Simulation summary

tetragonal ThIr2BeSi (I4mm), element: Ir / PBEsol, harmonic / top-to-bottom frequency ratio of the lowest-lying gap in the PBEsol phonon spectrum (1 when there is no gap): 2.01 / PBEsol zero-point energy: 44.1 meV/atom / vibrational entropy at 298 K (PBEsol): 148.0 J/(mol K) / mean vibration frequency ⟨ω⟩ of iridium atoms with the PBEsol functional: 133 cm^-1 / Ir-sublattice mean force constant with the PBEsol functional: 244 N/m / DFT-PBEsol per-axis ⟨u²⟩^(1/2) of Ir at T = 0 K: 0.0276 Å